Simulation summary

F$_6$Fe$_2$Mn [P4$_2$/mnm] by r²SCAN+U -> distance to the convex hull 2 meV per atom, density 4.12 g/cm3
As$_2$CaCdK$_2$ [P$\bar{4}$m2] by r²SCAN+rVV10 -> distance to the convex hull 0.0 meV per atom, energy of cohesion 2.76 eV atom⁻¹, density 3.62 g/cm3
DyTiO3Cl [C2/m] by DFT (r2SCAN) (remark: 4f levels left out) -> distance to the convex hull 0.0 meV per atom, density 5.47 g/cm3
InGaS3 [P61] by DFT (r2SCAN) -> distance to the convex hull 0.0 meV per atom, energy of cohesion 3.62 eV atom⁻¹, density 3.89 g/cm3
AuRbTe [Pmma] by r²SCAN+rVV10 -> distance to the convex hull 0.0 meV per atom, energy of cohesion 3.12 eV atom⁻¹, density 6.41 g/cm3, spin-orbit-corrected formation energy per atom -0.725 eV atom⁻¹
Cl$_5$Cs$_3$Hg [I4/mcm] by r²SCAN+rVV10 -> distance to the convex hull 9 meV per atom, energy of cohesion 2.94 eV atom⁻¹, density 4.16 g/cm3, spin-orbit-corrected formation energy per atom -1.868 eV atom⁻¹
KO$_9$Si$_2$V$_3$ [P6$_3$/mmc] by r²SCAN+U -> distance to the convex hull 0.0 meV per atom, density 3.43 g/cm3
BaH$_6$Si [R$\bar{3}$m] by DFT (r2SCAN) -> distance to the convex hull 18 meV per atom, energy of cohesion 2.89 eV atom⁻¹, density 3.19 g/cm3
MgIn2F4 [C2/c] by DFT (r2SCAN) -> distance to the convex hull 63 meV per atom, energy of cohesion 4.08 eV atom⁻¹, density 4.71 g/cm3
Np$_2$O$_7$Rb$_2$ [Imma] by DFT (r2SCAN) -> distance to the convex hull 0.0 meV per atom, energy of cohesion 5.62 eV atom⁻¹, density 6.60 g/cm3, spin-orbit-corrected formation energy per atom -2.921 eV atom⁻¹; vs lab value: Np2O7Rb2 (phase not stated): formation enthalpy -2914 kJ/mol (298.15 K)
Ca(SCN)$_2$·2H$_2$O [Pnma] by r²SCAN+rVV10 -> distance to the convex hull 145 meV per atom, energy of cohesion 4.52 eV atom⁻¹, density 1.81 g/cm3
Ca$_3$Ge$_3$O$_{12}$Sc$_2$ garnet by DFT (r2SCAN) -> distance to the convex hull 0.0 meV per atom, energy of cohesion 5.94 eV atom⁻¹, density 4.21 g/cm3